Computed values

## CuBr2 (Pbca, orthorhombic)
r2SCAN+rVV10 results
ρ_calc: 5.21 g cm⁻³
decomposition energy (negative if stable): 121 meV/atom
cohesion energy: 2.65 eV/atom
experimental value: CuBr2 (C2/m): cohesive energy 2.27 eV per atom (heats of formation); CuBr2 (monoclinic, C2/m): density 4.77 g/cm³ (298 K)